First-principles data

Formula, Space group, Case, lab value, Theory, Remark, Surface ionization potential [eV]
10H-ZnS (21-30), -, "terminated by Zn3S3 over Zn4S4, from the bulk band edges", ZnS (phase not stated): surface ionisation energy 7.5 eV, r2SCAN, -, 6.42
rock salt MgSe (210), "Fm-3m, cubic", "terminated by MgSe over MgSe, from the bulk band edges", -, HSE06, -, 5.75
chalcopyrite AgGaTe2 (110), -, "terminated by Te over AgGa, from the bulk band edges", -, r²SCAN+rVV10, -, 5.12
Cd1 Na1 O4 V1 (110), "Cmcm, orthorhombic", "terminated by O over V, Na and 2 O, from the bulk band edges", -, r2SCAN, -, 7.17
As1 In1 S3 (001), "Pnma, orthorhombic", "terminated by S over As, from the bulk band edges", -, r²SCAN+rVV10, -, 6.30
Na1 O6 Os1 Pr2 (11-3), "P2_1/c, monoclinic", "terminated by O over 2 O, from the bulk band edges", -, r2SCAN, 4f levels left out, 4.89
Hf2 La2 O5 Se2 (101), "I4/mmm, tetragonal", 8.0 Å film, -, PBEsol, -, 4.16
Bi13O20, I23, "(110) surface, ending in half a plane of Bi over 3 O, from the bulk band edges", -, HSE06, -, 5.35